crystal & space group & functional & remark & result \\
\hline
Sc3BO6 & Pnma & HSE06+D3 & - & net moment 0.00 μB/formula unit \\
CdCoC4N4Se4 & I-4 & TASK & another spin order may be lower & total magnetic moment 3.00 μB/formula unit \\
Zr5CoSb3 & P63/mcm & DFT (r2SCAN) & - & total magnetic moment 0.00 μB per formula unit \\
palladium phosphide sulfide & Pbcn & DFT (r2SCAN) & - & total spin moment 0.00 μB/formula unit \\